Simulation summary

According to PET-OMAD-S (machine-learned potential), zinc-blende InBi has a mean linear thermal expansivity at 300 K of 7.075 ×10⁻⁶ K⁻¹, a Grüneisen parameter at 300 K of 0.696, an isobaric heat capacity Cp at T = 300 K of 49.12 J/(mol K) and an entropy at 298.15 K of 103.10 J/(mol K). In experiments on InBi (P4/nmm), the linear thermal expansion coefficient is 60 10⁻⁶/K (along a, 300 K). In experiments on InBi (B10 tetragonal, P4/nmm), the Grüneisen parameter is 0.6 (298 K, approximate value).

At the r2SCAN level, AgGa2S4 (P-42m) shows an energy above hull (E_hull) of 98 meV per atom, a crystal binding energy relative to isolated atoms of 3.46 eV per atom, a DOS at EF of 0.58 per eV per atom, a bare linear specific-heat coefficient γb of 9.59 mJ/(mol K²) and a D_calc of 4.02 g/cm^3.

According to r²SCAN+U, CoVO₃ (P-1, No. 2) has a phonon entropy Sph(50 K) of 3.0 J/(mol K), a phonon entropy Sph(100 K) of 16.0 J/(mol K), a phonon entropy Sph(200 K) of 52.5 J/(mol K), a phonon entropy Sph(298 K) of 86.0 J/(mol K), a phonon entropy Sph(600 K) of 160.5 J/(mol K) and a phonon entropy Sph(1000 K) of 221.5 J/(mol K).

At the r2SCAN level, LaYGaAl (F-43m, No. 216) shows an energy above hull (E_hull) of 109 meV per atom, a crystal binding energy relative to isolated atoms of 4.13 eV per atom, a DOS at EF of 0.37 per eV per atom, a bare linear specific-heat coefficient γb of 3.48 mJ/(mol K²) and a D_calc of 5.35 g/cm^3.